First-principles data

Task: estimate the HSE06+BSE result for RaPdO3 (P63mc, hexagonal).
Answer: binding energy of the lowest direct exciton 1.484 eV

Q: What does HSE06+BSE give for SiO2 (I4/m, tetragonal)?
A: The binding energy of the lowest direct exciton is 0.833 eV and the refractive index at 589 nm with excitons is 1.677.
In experiments on SiO2 (quartz), the refractive index is 1.544 (at 589 nm, uniaxial crystal). In experiments on SiO2 (α-quartz, P3121), the exciton binding energy is 0.6 eV (single crystal, approximate, absorption edge minus first exciton peak).

Task: estimate the HSE06+BSE result for Li2TeF6 (P312, trigonal).
Answer: binding energy of the lowest direct exciton 1.370 eV, energy of the lowest bright exciton 3.398 eV and refractive index at 589 nm with excitons 1.821

Task: estimate the HSE06+BSE result for ilmenite-type LiNbO3 (R-3, rhombohedral) (under biaxial strain of +2% in the (11-20) plane).
Answer: binding energy of the lowest direct exciton 1.005 eV, energy of the lowest bright exciton 4.566 eV and refractive index at 589 nm with excitons 2.183
Experimentally, unstrained LiNbO3 (R3c) has a refractive index of 2.2 (at 1060 nm, 298 K).

Q: What does G0W0+BSE give for ZrAs2O6F2 (P-3m1, trigonal) (under an applied pressure of 8 GPa)?
A: The binding energy of the lowest direct exciton is 0.805 eV and the refractive index at 589 nm with excitons is 1.839.

Q: What does HSE06+BSE give for Al2Ti2O7 (C2/c)?
A: The binding energy of the lowest direct exciton is 1.802 eV, the energy of the lowest bright exciton is 3.683 eV and the refractive index at 589 nm with excitons is 1.988.

Task: estimate the HSE06+BSE result for SrAgAsS4 (I-4, tetragonal).
Answer: binding energy of the lowest direct exciton 0.765 eV and energy of the lowest bright exciton 2.348 eV